Calculated properties

We ran PBEsol+DMFT at 600 K with a fixed double counting on the Fe-Ru compound FeRu$_3$ [P$\bar{6}$m2, #187] (double counting: fixed, bands: pbesol, kelvin: 600) and found that its percentage of magnetic-ion-derived states at the poorer edge of the DMFT gap E$_g$, reported as 0 if E$_g$ is zero or set by a wide band is 0.00 %.

We ran PBEsol+DMFT at 600 K on Ba$_5$LaRu$_2$Nb$_8$O$_{30}$ [P4/m, #83] (double counting: following, bands: pbesol, kelvin: 600) and found that its percentage of magnetic-ion-derived states at the poorer edge of the DMFT gap E$_g$, reported as 0 if E$_g$ is zero or set by a wide band is 0.00 %.

We ran PBEsol+DMFT at 600 K with a fixed double counting on the Y-Co-Sn compound YCoSn [Pnma, #62] and found that its percentage of magnetic-ion-derived states at the poorer edge of the DMFT gap E$_g$, reported as 0 if E$_g$ is zero or set by a wide band is 0.00 %.

We ran PBEsol+DMFT at 600 K on GdTiO3 [Pnma] and found that its percentage of magnetic-ion-derived states at the poorer edge of the DMFT gap E$_g$, reported as 0 if E$_g$ is zero or set by a wide band is 84 %.

We ran PBEsol+DMFT at 600 K with a fixed double counting on the yttrium iron rhodium hydride Y$_5$FeRh$_4$H$_{30}$ [R$\bar{3}$m, #166] (double counting: fixed, bands: pbesol, kelvin: 600) and found that its percentage of magnetic-ion-derived states at the poorer edge of the DMFT gap E$_g$, reported as 0 if E$_g$ is zero or set by a wide band is 0.00 %.

We ran PBEsol+DMFT at 600 K with J = 0.5 eV and a fixed double counting on Mo2FeB2 [P4/mbm] (j: 0.5, double counting: fixed, bands: pbesol, kelvin: 600) and found that its percentage of magnetic-ion-derived states at the poorer edge of the DMFT gap E$_g$, reported as 0 if E$_g$ is zero or set by a wide band is 0.00 %.

We ran PBEsol+DMFT at 600 K with a fixed double counting on the Ti-W-Fe compound TiW$_2$Fe [Fm$\bar{3}$m, #225] (double counting: fixed, bands: pbesol, kelvin: 600) and found that its percentage of magnetic-ion-derived states at the poorer edge of the DMFT gap E$_g$, reported as 0 if E$_g$ is zero or set by a wide band is 0.00 %.

When the technetium iron phosphide TcFe$_2$P [I$\bar{4}$, #82] (double counting: fixed, bands: pbesol, kelvin: 600) is calculated with PBEsol+DMFT at 600 K with no U on the anions and a fixed double counting, the percentage of magnetic-ion-derived states at the poorer edge of the DMFT gap E$_g$, reported as 0 if E$_g$ is zero or set by a wide band is 0.00 %.